First-principles data

formula	space group	functional	result
Ti$_3$Te$_4$	No. 12	r²SCAN	cell volume 340.7 Å³; number of formula units Z 2
Ca$_4$Ni$_5$P$_5$	No. 63	r²SCAN	cell volume 908.3 Å³; number of atoms in the cell 56
Ga$_4$SnSb$_2$Se	No. 121	r²SCAN	cell volume 446.4 Å³; number of atoms in the cell 16; volume per atom 27.90 Å³
Li$_2$BiCuCl$_6$	No. 146	r2SCAN+rVV10	cell volume (hexagonal axes) 656.7 Å³; number of formula units Z 3
TiCu3	Pm-3m	r2SCAN+rVV10	cell volume (Z = 1) 52.05 Å³; volume per atom 13.01 Å³
AuAgI2	R3m	PET-OMat-S (machine-learned potential)	cell volume (hexagonal axes) 425.9 Å³; number of atoms in the cell 12; volume per atom 35.49 Å³
bobjonesite (VO(SO$_4$)·3H$_2$O)	-	r2SCAN+U+rVV10	cell volume 604.2 Å³; number of formula units Z 4
Nb	No. 227	r2SCAN+SOC	cell volume 449.9 Å³; number of atoms in the cell 24
Ta$_{12}$C$_7$N	No. 146	r²SCAN	cell volume (hexagonal axes, 60 atoms) 762.6 Å³
Cd$_2$ZnTe$_3$	No. 9	r²SCAN	cell volume 788.4 Å³; number of formula units Z 4
VSn$_3$S$_5$Se$_3$	No. 8	PBEsol	cell volume 559.6 Å³; number of formula units Z 2
RuPt3Cu2Al6	I4mm	r²SCAN	cell volume 328.4 Å³; number of formula units Z 2
IrCo$_5$	No. 189	LDA	cell volume (6 atoms) 63.74 Å³; volume per atom 10.62 Å³
Ta$_2$AlC	No. 166	r2SCAN+D3(BJ)	cell volume (hexagonal axes, 12 atoms) 172.6 Å³
Hf$_9$Os$_7$Hg$_2$Sb$_2$	No. 99	r2SCAN+rVV10	cell volume (20 atoms) 380.8 Å³; volume per atom 19.04 Å³
Ca$_4$Al$_6$O$_{13}$	No. 217	PBE	cell volume (Z = 2) 698.7 Å³
KCu$_4$Se$_2$	No. 166	r²SCAN	cell volume (hexagonal axes, 21 atoms) 386.2 Å³
BaCuScTe3	Cmcm	HSE06+D3	cell volume (Z = 4) 657.4 Å³
Cu2TiSnO6	R3	SevenNet-0 (machine-learned potential)	cell volume (hexagonal axes) 339.4 Å³; number of formula units Z 3
Li3PO4	I-42m	r²SCAN	cell volume (Z = 2) 153.0 Å³
Hf$_4$Nb$_3$C$_6$	No. 166	PBEsol	cell volume (hexagonal axes) 523.4 Å³; number of formula units Z 3
Ba$_2$Ag$_2$SO$_3$	No. 69	HSEsol	cell volume (Z = 4) 595.6 Å³
TaZnAl$_2$	No. 119	PET-OMat-S (machine-learned potential)	cell volume (Z = 2) 126.7 Å³
Ti$_2$CO$_2$	No. 65	r2SCAN+rVV10	cell volume 301.5 Å³; number of atoms in the cell 30
HgCd$_4$SeTe$_4$	No. 160	PBEsol	cell volume (hexagonal axes) 989.3 Å³; number of formula units Z 3
Mn$_4$PdPtNi$_6$	No. 12	MACE-MPA-0 (machine-learned potential)	cell volume (Z = 2) 306.2 Å³
KNaNpO3	Pmma	r²SCAN	cell volume 454.8 Å³; number of atoms in the cell 24; volume per atom 18.95 Å³
RbCuSe	No. 139	MACE-MPA-0 (machine-learned potential)	cell volume (24 atoms) 878.3 Å³
Y$_2$Hf$_2$N$_3$	No. 12	r²SCAN	cell volume 212.0 Å³; number of atoms in the cell 14
Cu$_2$O$_2$(SO$_4$)	No. 15	r²SCAN	cell volume (36 atoms) 469.1 Å³
LaTaNbIr$_2$	No. 119	optB88-vdW	cell volume (Z = 2) 213.7 Å³; volume per atom 21.37 Å³
CsTaN$_2$O$_8$	No. 12	HSE06	cell volume (Z = 2) 342.9 Å³